Calculated properties

Ba(OH)Br (barium hydroxybromide) (Pnma, #62) by hybrid DFT (HSE06) → optical permittivity ε_opt 2.99, index of refraction (n) 1.73, birefringence Δn 0.052, below-bandgap Fresnel reflectance 0.072, electronic polarisability 8.37 Å³ per formula unit